Computed values

When cubic Ca3GeO5 [P-43m] (-1.5% (001) biaxial strain, out-of-plane dimension fixed) is calculated with HSE06, the mean NN distance is 2.024 Å, the shortest center-to-vertex distance in the O coordination polyhedron is 1.731 Å and the d_max from O to its first coordination shell is 2.612 Å. We ran r2SCAN on tetragonal YPd5Ge [P4/mmm] and found that its Y 4d partial density of states at the Fermi level per eV per Y atom is 0.14, its Pd 4d partial density of states at the Fermi level per eV per Pd atom is 0.054, its Ge 4s partial density of states at the Fermi level per eV per Ge atom is 0.048 and its Ge 4p partial density of states at the Fermi level per eV per Ge atom is 0.14. We ran vdW-DF3-opt2 on tetragonal CuAuSn [I4/mmm] and found that its density of electronic states g(E) within roughly 0.2 eV on either side of the Fermi level is 0.302 states/eV per atom. When a hydrogen interstitial in hexagonal SrSnSi3O9 [P-6c2] (under the most favorable growth conditions for the defect) is calculated with r2SCAN with HSE06 band edges, the energy of defect formation with the Fermi level at the gap centre is 0.82 eV. We ran r2SCAN on monoclinic Ba2Pb3O8 [C2/m] and found that its electron effective mass m_n* (density of states) is 0.42 m0, its effective density of states in the conduction band at 300 K is 6.9e+18 cm^-3, its CB1–CB2 separation is 2.33 eV, its m_h is 3.1 m0, its hole DOS effective mass is 5.7 m0 and its VB effective density of states at 300 K is 3.4e+20 cm^-3. We ran PBEsol on rhombohedral Cr2Co3Sn2 [R3m] and found that its D_calc is 8.808 g cm⁻³, its mean NN distance is 2.482 Å, its lattice parameter a is 4.126 Å, its c lattice constant is 19.88 Å and its Cr-site bond distance averaged over the first neighbor shell is 2.628 Å. We ran r2SCAN on monoclinic SrY2RhO6 [P21/c] and found that its G-modulus is 56.3 GPa, its Young's modulus (Y) is 146 GPa, its Poisson's ratio (μ) is 0.30, its D_calc is 5.65 g cm⁻³, its K is 113 GPa and its Ranganathan–Ostoja-Starzewski anisotropy index is 0.60. When rhombohedral Sc8CN3 [R-3m] is calculated with r2SCAN, the ρ (I ∥ a) at 300 K is 20 μΩ·cm and the resistivity ρ_c at T = 300 K is 87 μΩ·cm.